First-principles data

Cs2SrV2O7 (space group C2/c, monoclinic)
functional: r²SCAN shifted to the HSE06 gap
refractive index at 8° from [001] at a wavelength of 589 nm: 1.79
refractive index along the b axis at 589 nm: 1.88
n (λ = 589 nm, E nearly ⊥ bc): 1.88

C6H8N4 (space group Pna21, orthorhombic)
functional: r²SCAN+rVV10 shifted to the HSE06 gap
calculated absorption threshold measured from the band-gap energy: 0.07 eV
absorption threshold for vertical transitions at α = 10 μm⁻¹: 2.53 eV
589 nm absorption coefficient due to k-conserving transitions: 0.00 per μm
theoretical maximum power conversion efficiency of a 0.5 μm thick solar cell from direct absorption: 18.1 %

V2IrSi (space group Immm, orthorhombic)
functional: r2SCAN
V-site Vzz: -3.38 ×10²¹ V/m²
ηQ(V): 0.91
abs(CQ) for V: 4.25 MHz
maximum vanadium nuclear quadrupole resonance (NQR) frequency: 0.830 MHz
ηQ(Si): 0.97

BiCoMn2O6 (space group Pca21, orthorhombic)
functional: r²SCAN+U+rVV10
ΔEf: -1.67 eV/atom

Y3Co2Cu (space group P4/mmm, tetragonal)
functional: r2SCAN
K0: 74 GPa

Tl2AgVBr6 (space group P-1, triclinic)
functional: r²SCAN+U+rVV10
V/N: 28.9 A^3/atom

BaNb4O6 (space group P4/mmm, tetragonal), isolated Si solute atom
functional: r2SCAN
remark: it replaces Nb; with a chemical potential of -0.21 eV for the replaced atom
solution energy relative to the elemental solute: 1.90 eV

Ca2Fe2O5 (space group Pnma, orthorhombic)
functional: r2SCAN
antiferromagnetic-to-paramagnetic transition temperature: 699 K
mean-field estimate of the ordering temperature: 1030 K
θCW: -1000 K
magnon bandwidth: 122 meV
maximum magnon propagation speed: 40 km s⁻¹
spin-wave velocity along the slowest direction: 32 km s⁻¹
experimental value: Néel temperature = 725 K (brownmillerite, powder), Curie-Weiss temperature = -615 K

Ta2W6CoAl (space group P2/m, monoclinic)
functional: r2SCAN
remark: the magnetic order is undecided
maximum local magnetic moment: 1.49 μ_B
magnetization: 0.00 T
unsigned degree of spin polarisation at EF: 0.00 %
E(lowest non-FM order) − E(FM): -2 meV per magnetic atom

MgCoFe4O8 (space group R3m, rhombohedral)
functional: r²SCAN+U shifted to the HSE06 gap
long-wavelength refractive index: 2.17
optical dielectric constant: 4.70
n(589 nm): 2.28
birefringence in the long-wavelength limit: 0.044
birefringence at 589 nm: 0.054
absorption threshold for vertical transitions at α = 1 μm⁻¹: 2.95 eV

MgO (space group I4/m, tetragonal)
functional: LDA
calculated minimum direct band gap: 3.313 eV
experimental value: MgO (Fm-3m): band gap = 7.7 eV (approximate)

Pt2Zn (space group Pnma, orthorhombic)
functional: r2SCAN
average Bader charge of Pt: -0.37 e
average Bader charge of Zn: 0.74 e

Cmcm TiSi2(010) on R-3m AgScO2(01-12)
functional: r²SCAN+rVV10
remark: this method failed a lab check: work of separation
work of separation (WoS): 1.67 J/m^2

LaPd2SnSb (space group P4/nmm, tetragonal)
functional: HSE06
calculated band gap including spin-orbit coupling: 0.00 eV

Ti2Ag (space group I4/mmm, tetragonal), under uniaxial strain of -2% in the [100] direction
functional: rSCAN
V/N: 16.9 A^3/atom

(0 0 1) MgNiO3 surface (space group Pnma, orthorhombic), 4.9 Å slab
functional: HSE06
calculated minimum direct band gap: 1.657 eV